Simulation summary

We ran HSE on Sn3Te2I2 (space group C2/m, #12) and found that its volume of the conventional unit cell is 546.4 Å³ and its number of formula units Z is 2. When Ba2Au3Zn (space group Fmmm, #69) is calculated with r²SCAN, the volume of the conventional unit cell is 1354 Å³ and the number of atoms in the cell is 48. When CeCuSbF (space group P4/nmm, #129) is calculated with r²SCAN, the volume of the conventional unit cell is 155.2 Å³ and the number of formula units Z is 2. We ran BEEF-vdW on Nb5Pb (space group Cmmm, #65) and found that its volume of the conventional unit cell is 229.8 Å³, its number of atoms in the cell is 12 and its volume per atom is 19.15 Å³.